First-principles data

We ran r²SCAN+rVV10 shifted to the HSE06 gap on C19H10O3 (space group P-1) and found that its refractive index at 589 nm for light polarized at 3° to a is 1.59, its n(589 nm) at 44° from the b axis is 2.32 and its 589 nm refractive index for polarization 27° off the c-axis is 2.44.